Computed values

Cu$_2$Pa$_4$O$_{11}$ (space group C2/c) | r2SCAN+U | cell volume V 1085 Å³ | number of formula units Z 4
SiPb (space group I-4m2) | DFT (PBE) | volume of the unit cell (4 atoms) 98.79 Å³